L10 NiPd (space group P4/mmm) by DFT-PBE => volume 13.3 Å³ per atom
Ag7Tl3Te4 (space group Pm) by DFT-PBE => volume 26.9 Å³ per atom